First-principles data

Task: estimate the r2SCAN result for RbCd(CO₃)F [P6̄c2].
Answer: electron Fröhlich parameter αe 3.35, electron polaron binding energy 146 meV, conduction-band polaron mass 1.2 mₑ and ⟨ħω_LO⟩ 42 meV

Task: estimate the PBEsol result for Na₂CuAsO₄ [P1] (remark: doubtful).
Answer: directionally averaged hole effective mass (harmonic mean) 5.573 mₑ

Q: What does r²SCAN+rVV10 give for Ga₆GeTe₁₀ [C2]?
A: The energy offset between the first and second valence bands is 0.06 eV.

Task: estimate the r2SCAN result for Sc₆GaP₂Se₃ [C2/m].
Answer: ratio of absorption cross-section to particle volume for a small sphere suspended in water at wavelengths of 400 to 700 nm 17 μm²/μm³ and ratio of absorption cross-section to particle volume for a small sphere suspended in water at wavelengths of 700 to 1350 nm 9.3 μm²/μm³